Calculations on LuNi3Si5Sr (Ima2, no. 46) with DFT-PBE yield a D_calc of 6.19 g/cm³, a signed distance to the hull of all other phases (positive above) of 20 meV atom⁻¹, an atomisation energy per atom of 4.90 eV/atom and a total density of states (TDOS) at EF of 0.24 per eV per atom. Calculations on AuCa2Pb (P4/mmm, no. 123) with DFT-r2SCAN yield a D_calc of 7.60 g/cm³, a signed distance to the hull of all other phases (positive above) of 10 meV atom⁻¹, an atomisation energy per atom of 3.35 eV/atom and a total density of states (TDOS) at EF of 0.45 per eV per atom. Calculations on Cr3Cs4Ni3S8 (Cmm2, no. 35) with DFT-PBE yield a D_calc of 3.87 g/cm³ and an atomisation energy per atom of 3.77 eV/atom. With r2SCAN+U, we obtain for F6OV4 (P4/mmm, no. 123) a D_calc of 4.05 g/cm³. Calculations on Sc2Ti2IrB5 (Cmcm) with DFT-r2SCAN yield a D_calc of 6.47 g/cm³, a signed distance to the hull of all other phases (positive above) of 55 meV atom⁻¹, an atomisation energy per atom of 6.54 eV/atom and a total density of states (TDOS) at EF of 0.20 per eV per atom. Calculations on C2F3KO3 (P1, no. 1) with DFT-r2SCAN yield a D_calc of 2.14 g/cm³, a signed distance to the hull of all other phases (positive above) of 99 meV atom⁻¹ and an atomisation energy per atom of 4.79 eV/atom. Calculations on YMn2O5(OH) (P21) with r2SCAN+rVV10 yield a D_calc of 4.85 g/cm³ and an atomisation energy per atom of 5.50 eV/atom. With r2SCAN+rVV10, we obtain for K2Ge2O5 (Cc) a D_calc of 3.26 g/cm³, a signed distance to the hull of all other phases (positive above) of 37 meV atom⁻¹ and an atomisation energy per atom of 4.63 eV/atom.